Simulation summary

La₈Ti₈NbSb₇O₄₈ (P312, No. 149)
functional: hybrid DFT (HSE06)
V/N: 13.5 Å³/atom

Ba₄BiSbO (I4mm, No. 107)
functional: r2SCAN+rVV10 and r2SCAN
piezoelectric stress coefficient e33 maximized over crystal orientation: 0.60 C/m2
longitudinal d_max: 13.4 pC/N
max. piezo charge constant d (shear mode): 11.8 pC/N
absolute value of the hydrostatic piezoelectric charge coefficient: 6.8 pC/N
maximum g33 over all directions: 83.3 mV m/N
maximum thickness-mode electromechanical coupling coefficient k_t²: 4.1 %

Na₂SrGeI₆ (R3, No. 146)
functional: r2SCAN+rVV10
E_f: -1.22 eV per atom

LaRhSi3 (I4mm), neutral Rh vacancy, 25-atom cell, from the pure elements
functional: DFT (r2SCAN)
ΔEf: 3.71 eV

La₃Ag₄Si₄ (Immm, No. 71)
functional: DFT (r2SCAN)
interband contribution to ε2 at 3 eV: 16
interband contribution to ε2 at 5 eV: 8.2

Pd₃FeAg₂ (P4/mmm, No. 123)
functional: DFT (r2SCAN)
softest optical mode frequency at q = 0 (negative if unstable): 71.71 cm⁻¹

phosphonium bromide (PH₄Br) (P4/nmm, No. 129), under +1.5% shear between [100] and [001]
functional: HSE06+BSE
refractive index at λ = 589 nm from the Bethe–Salpeter equation: 2.203

Cd₅B₃O₉Cl (Cm, No. 8), neutral B vacancy (V(B)) (site 1 of 2), periodic cell with 36 atoms
functional: DFT-PBEsol
mean outward NN displacement Δr around the defect: -0.405 Å
greatest distance moved by any host atom: 1.058 Å